DFT results

Task: estimate the r2SCAN result for Cr4Co8Al3Ge (R-3m).
Answer: E_form -0.2 eV/atom

Task: estimate the SCAN result for ordered Ta₀.₇₅Nb₀.₂₅Ru (Imm2) (remark: doubtful: it includes the strain energy of another functional's geometry).
Answer: E_form -0.3 eV/atom